DFT results

revPBE+D3 gives Al2 Cu3 In1 O6 (space group C2/m) (remark: doubtful: it includes the strain energy of another functional's geometry) a ΔE_mix vs. R3̄m CuAlO₂ and R3̄m CuInO₂ of 41.74 meV/atom.